Simulation summary

Calculations on a neutral vacancy on the phosphorus sublattice in nickel hexathiohypodiphosphate [C2/m] (phosphorus-rich environment) with r2SCAN+rVV10 yield a defect formation energy of 2.37 eV.
Calculations on a neutral O vacancy in MnSeO4 [Pnma] (site 8d at 0.13 0.05 0.34, O-rich) with r2SCAN+U yield a defect formation energy of 1.17 eV.
Calculations on a neutral vacancy on the iridium sublattice in IrRh₃ [Pmmm] (32-atom supercell, Ir-rich conditions) with PET-MAD-S 1.6 (machine-learned potential) yield a defect formation energy of 1.89 eV.
With DFT-HSE06, we obtain for a neutral cobalt-on-iridium antisite in ZrIrCo₄ [F4̄3m] (pure-element reservoirs, 24-atom supercell) (remark: doubtful: it includes the strain energy of another functional's geometry) a defect formation energy of 0.02 eV.
With r2SCAN+SOC, we obtain for a neutral vacancy on the tungsten sublattice in V₃W [P4/mmm] (32-atom supercell, W-rich conditions) a defect formation energy of 3.39 eV.
With DFT-r2SCAN, we obtain for a neutral vacancy on the arsenic sublattice in V₃As₂ [P4/m] (Wyckoff position 4j (0.09, 0.25, 0), As-rich limit) a defect formation energy of 3.64 eV.
With DFT-r2SCAN, we obtain for a neutral vacancy on the phosphorus sublattice in MgCo₆P₄ [P6̄m2] (Wyckoff position 3k (0.81, 0.19, 0.5), P-rich limit) a defect formation energy of 3.10 eV.
Calculations on a neutral vacancy on the tantalum sublattice in Ta₆Zn₇ [R3̄m] (6c site (0, 0, 0.35), under Ta-rich conditions) with DFT-r2SCAN yield a defect formation energy of 2.79 eV.
With MACE-MPA-0 (machine-learned potential), we obtain for a neutral sulfur-on-tellurium antisite (site 2 of 3) in ordered SnS₁.₂₅Te₀.₇₅ [Pm] (pure-element reservoirs, 24-atom supercell) (remark: doubtful: it includes the strain energy of another functional's geometry) a defect formation energy of -0.49 eV.
Calculations on a neutral nitrogen self-interstitial in B₃N₂As [P3m1] (pure-element reservoirs, 48-atom supercell) with PET-OMat-S (machine-learned potential) yield a defect formation energy of 2.07 eV.
Calculations on a neutral vacancy on the gallium sublattice in RaGaAs [P3m1] (pure-element reservoirs, 27-atom supercell) with DFT-PBEsol (remark: doubtful) yield a defect formation energy of 0.21 eV.
With MACE-MPA-0 (machine-learned potential), we obtain for a neutral vacancy on the potassium sublattice in K₂NaTiOF₅ [I4mm] (pure-element reservoirs, 30-atom supercell) a defect formation energy of 3.79 eV.